{"compound": "Ti4SiN3", "space_group": "P63/mmc", "method": "DFT (r2SCAN)", "energy above the hull (EAH) [meV/atom]": 32, "cohesive energy of the solid [eV/atom]": 6.34, "density of states at the Fermi level [per eV per atom]": 0.45, "unenhanced Sommerfeld coefficient γ [mJ/(mol K²)]": 8.40, "ρ_calc [g/cm³]": 4.99}
{"compound": "Au3Sr2", "space_group": "R-3m", "method": "DFT (r2SCAN)", "energy above the hull (EAH) [meV/atom]": 51, "cohesive energy of the solid [eV/atom]": 3.53, "density of states at the Fermi level [per eV per atom]": 0.49, "unenhanced Sommerfeld coefficient γ [mJ/(mol K²)]": 5.75, "ρ_calc [g/cm³]": 8.99, "formation energy with SOC [eV/atom]": -0.742}
{"compound": "LaPd7Zn5", "space_group": "Imm2", "method": "DFT (r2SCAN)", "energy above the hull (EAH) [meV/atom]": 80, "cohesive energy of the solid [eV/atom]": 3.66, "density of states at the Fermi level [per eV per atom]": 0.31, "unenhanced Sommerfeld coefficient γ [mJ/(mol K²)]": 9.5, "ρ_calc [g/cm³]": 9.84}
{"compound": "Sb6Sc5Y", "space_group": "C2/m", "method": "r2SCAN+rVV10", "energy above the hull (EAH) [meV/atom]": 9, "cohesive energy of the solid [eV/atom]": 4.68, "density of states at the Fermi level [per eV per atom]": 0.14, "unenhanced Sommerfeld coefficient γ [mJ/(mol K²)]": 4.0, "ρ_calc [g/cm³]": 5.58, "formation energy with SOC [eV/atom]": -1.168}
{"compound": "Ga3La2Pd4Sn", "space_group": "P-4m2", "method": "DFT (r2SCAN)", "energy above the hull (EAH) [meV/atom]": 9, "cohesive energy of the solid [eV/atom]": 4.47, "density of states at the Fermi level [per eV per atom]": 0.57, "unenhanced Sommerfeld coefficient γ [mJ/(mol K²)]": 13.5, "ρ_calc [g/cm³]": 8.40, "formation energy with SOC [eV/atom]": -0.861}
{"compound": "Fe6IrPt", "space_group": "P4/mmm", "method": "DFT (r2SCAN)", "energy above the hull (EAH) [meV/atom]": 19, "cohesive energy of the solid [eV/atom]": 5.27, "density of states at the Fermi level [per eV per atom]": 0.52, "unenhanced Sommerfeld coefficient γ [mJ/(mol K²)]": 9.84, "ρ_calc [g/cm³]": 11.64, "formation energy with SOC [eV/atom]": -0.164}
{"compound": "YZn8Zr3", "space_group": "P3m1", "method": "DFT (r2SCAN)", "energy above the hull (EAH) [meV/atom]": 57, "cohesive energy of the solid [eV/atom]": 3.08, "density of states at the Fermi level [per eV per atom]": 0.51, "unenhanced Sommerfeld coefficient γ [mJ/(mol K²)]": 14.5, "ρ_calc [g/cm³]": 7.13}
{"compound": "Au3SnSr4", "space_group": "Pmm2", "method": "DFT (r2SCAN)", "energy above the hull (EAH) [meV/atom]": 52, "cohesive energy of the solid [eV/atom]": 3.35, "density of states at the Fermi level [per eV per atom]": 0.65, "unenhanced Sommerfeld coefficient γ [mJ/(mol K²)]": 12.32, "ρ_calc [g/cm³]": 7.14, "formation energy with SOC [eV/atom]": -0.763}
{"compound": "Ca2Pt2In3Ge", "space_group": "Cm", "method": "DFT (r2SCAN)", "energy above the hull (EAH) [meV/atom]": 22, "cohesive energy of the solid [eV/atom]": 4.12, "density of states at the Fermi level [per eV per atom]": 0.34, "unenhanced Sommerfeld coefficient γ [mJ/(mol K²)]": 6.32, "ρ_calc [g/cm³]": 8.52, "formation energy with SOC [eV/atom]": -0.783}
{"compound": "BaBiNSr2", "space_group": "P4/mmm", "method": "r2SCAN+rVV10", "energy above the hull (EAH) [meV/atom]": 45, "cohesive energy of the solid [eV/atom]": 3.75, "density of states at the Fermi level [per eV per atom]": 0.016, "unenhanced Sommerfeld coefficient γ [mJ/(mol K²)]": 0.20, "ρ_calc [g/cm³]": 5.92, "formation energy with SOC [eV/atom]": -1.044}
{"compound": "MnSi3V4", "space_group": "I4/mcm", "method": "DFT (r2SCAN)", "energy above the hull (EAH) [meV/atom]": 6, "cohesive energy of the solid [eV/atom]": 5.06, "density of states at the Fermi level [per eV per atom]": 0.56, "unenhanced Sommerfeld coefficient γ [mJ/(mol K²)]": 10.56, "ρ_calc [g/cm³]": 5.62}
{"compound": "Ba2Pd7ZnP3", "space_group": "I-4m2", "method": "DFT (r2SCAN)", "energy above the hull (EAH) [meV/atom]": 46, "cohesive energy of the solid [eV/atom]": 4.17, "density of states at the Fermi level [per eV per atom]": 0.48, "unenhanced Sommerfeld coefficient γ [mJ/(mol K²)]": 14.7, "ρ_calc [g/cm³]": 8.10}
{"compound": "Pd5Ag2Au5", "space_group": "C2/m", "method": "DFT (r2SCAN)", "energy above the hull (EAH) [meV/atom]": 10, "cohesive energy of the solid [eV/atom]": 3.72, "density of states at the Fermi level [per eV per atom]": 0.39, "unenhanced Sommerfeld coefficient γ [mJ/(mol K²)]": 11.2, "ρ_calc [g/cm³]": 14.68, "formation energy with SOC [eV/atom]": -0.112}
{"compound": "As4Cd2SiSn", "space_group": "I-42m", "method": "r2SCAN+rVV10", "energy above the hull (EAH) [meV/atom]": 48, "cohesive energy of the solid [eV/atom]": 3.03, "density of states at the Fermi level [per eV per atom]": 0.015, "unenhanced Sommerfeld coefficient γ [mJ/(mol K²)]": 0.24, "ρ_calc [g/cm³]": 5.41, "formation energy with SOC [eV/atom]": -0.136}
{"compound": "Nb2FeGe2", "space_group": "C2/m", "method": "DFT (r2SCAN)", "energy above the hull (EAH) [meV/atom]": 132, "cohesive energy of the solid [eV/atom]": 5.33, "density of states at the Fermi level [per eV per atom]": 0.42, "unenhanced Sommerfeld coefficient γ [mJ/(mol K²)]": 4.95, "ρ_calc [g/cm³]": 8.33}
{"compound": "AgIn3Se8Sn2", "space_group": "R3m", "method": "r2SCAN+rVV10", "energy above the hull (EAH) [meV/atom]": 52, "cohesive energy of the solid [eV/atom]": 3.33, "density of states at the Fermi level [per eV per atom]": 0.18, "unenhanced Sommerfeld coefficient γ [mJ/(mol K²)]": 6.0, "ρ_calc [g/cm³]": 5.81, "formation energy with SOC [eV/atom]": -0.493}
{"compound": "Ag2Ga4Al", "space_group": "R-3m", "method": "DFT (r2SCAN)", "energy above the hull (EAH) [meV/atom]": 97, "cohesive energy of the solid [eV/atom]": 2.88, "density of states at the Fermi level [per eV per atom]": 0.24, "unenhanced Sommerfeld coefficient γ [mJ/(mol K²)]": 3.92, "ρ_calc [g/cm³]": 7.17}
{"compound": "Co3PtSe8", "space_group": "C2/m", "method": "r2SCAN+rVV10", "energy above the hull (EAH) [meV/atom]": 49, "cohesive energy of the solid [eV/atom]": 3.89, "density of states at the Fermi level [per eV per atom]": 0.52, "unenhanced Sommerfeld coefficient γ [mJ/(mol K²)]": 14.5, "ρ_calc [g/cm³]": 7.55, "formation energy with SOC [eV/atom]": -0.334}
{"compound": "Sc2Zn3Ga3", "space_group": "Pmmm", "method": "DFT (r2SCAN)", "energy above the hull (EAH) [meV/atom]": 32, "cohesive energy of the solid [eV/atom]": 3.08, "density of states at the Fermi level [per eV per atom]": 0.38, "unenhanced Sommerfeld coefficient γ [mJ/(mol K²)]": 7.12, "ρ_calc [g/cm³]": 6.25}
{"compound": "Mo2Pt", "space_group": "I4_1/amd", "method": "DFT (r2SCAN)", "energy above the hull (EAH) [meV/atom]": 90, "cohesive energy of the solid [eV/atom]": 5.79, "density of states at the Fermi level [per eV per atom]": 0.89, "unenhanced Sommerfeld coefficient γ [mJ/(mol K²)]": 6.27, "ρ_calc [g/cm³]": 13.99, "formation energy with SOC [eV/atom]": -0.142}
{"compound": "AgIn2Zn", "space_group": "Amm2", "method": "DFT (r2SCAN)", "energy above the hull (EAH) [meV/atom]": 65, "cohesive energy of the solid [eV/atom]": 2.27, "density of states at the Fermi level [per eV per atom]": 0.30, "unenhanced Sommerfeld coefficient γ [mJ/(mol K²)]": 2.88, "ρ_calc [g/cm³]": 8.02}
{"compound": "CaPdZn", "space_group": "C2/m", "method": "DFT (r2SCAN)", "energy above the hull (EAH) [meV/atom]": 43, "cohesive energy of the solid [eV/atom]": 3.15, "density of states at the Fermi level [per eV per atom]": 0.40, "unenhanced Sommerfeld coefficient γ [mJ/(mol K²)]": 2.82, "ρ_calc [g/cm³]": 5.81}
{"compound": "CaPdAl11", "space_group": "C2/m", "method": "DFT (r2SCAN)", "energy above the hull (EAH) [meV/atom]": 59, "cohesive energy of the solid [eV/atom]": 3.72, "density of states at the Fermi level [per eV per atom]": 0.36, "unenhanced Sommerfeld coefficient γ [mJ/(mol K²)]": 11.0, "ρ_calc [g/cm³]": 3.29}
{"compound": "VNi", "space_group": "Pmma", "method": "DFT (r2SCAN)", "energy above the hull (EAH) [meV/atom]": 9, "cohesive energy of the solid [eV/atom]": 4.86, "density of states at the Fermi level [per eV per atom]": 0.58, "unenhanced Sommerfeld coefficient γ [mJ/(mol K²)]": 2.76, "ρ_calc [g/cm³]": 7.73}